Calculated properties

cubic AlTi$_7$N$_8$ in Fm-3m, No. 225, dilute point defect O$_{N}$ | r²SCAN (remark: with a chemical potential of -2.84 eV for the replaced atom) | E$_{sol}$ relative to the pure solute element: -4.56 eV
Mn in P4132, dilute Si solute | r²SCAN (remark: it replaces Mn) | E$_{sol}$ relative to the pure solute element: -0.75 eV | volume difference relative to the pure host: -8.9 Å³ per solute atom
Sc6In2O in Fm-3m, dilute Ag solute | r²SCAN (remark: it replaces In; with a chemical potential of -1.53 eV for the replaced atom) | E$_{sol}$ relative to the pure solute element: -0.41 eV
orthorhombic AgAu$_2$ in Immm, No. 71, dilute Te dopant | r²SCAN (remark: it replaces Au; with a chemical potential of -0.04 eV for the replaced atom) | E$_{sol}$ relative to the pure solute element: 0.88 eV
Ti3Se4 in C2/m, dilute Sn solute | r²SCAN (remark: it replaces Se; with a chemical potential of -1.81 eV for the replaced atom) | E$_{sol}$ relative to the pure solute element: 1.08 eV
ruthenium (Ru), dilute Ge dopant | r²SCAN (remark: it replaces Ru) | E$_{sol}$ relative to the pure solute element: 0.27 eV | ΔH$_{sol}$ at saturation: 0.82 eV | volume difference relative to the pure host: 1.0 Å³ per solute atom | maximum binding energy between the solute and a neighbouring vacancy: 0.45 eV
chalcopyrite cadmium tin arsenide, dilute Sr dopant | r²SCAN+rVV10 (remark: it replaces Cd; with a chemical potential of -0.52 eV for the replaced atom) | E$_{sol}$ relative to the pure solute element: -1.46 eV
Pu2C3-type yttrium sesquicarbide, dilute Cu dopant | r²SCAN (remark: it replaces C; with a chemical potential of -0.32 eV for the replaced atom) | E$_{sol}$ relative to the pure solute element: 1.69 eV
1T-vanadium disulfide in P-3m1, No. 164, dilute Mn dopant | r²SCAN+rVV10 (remark: it replaces V; with a chemical potential of -3.08 eV for the replaced atom) | E$_{sol}$ relative to the pure solute element: -2.23 eV
hexagonal EuCdPb in P6$_3$mc, No. 186, dilute Si dopant | r²SCAN (remark: it replaces Pb; with a chemical potential of -0.78 eV for the replaced atom) | E$_{sol}$ relative to the pure solute element: -0.19 eV